DFT results

YCuSe₂ (#12) by r²SCAN+D3(BJ)-ATM -> average high-frequency dielectric constant 8.200, static refractive index n(0) averaged over directions 2.864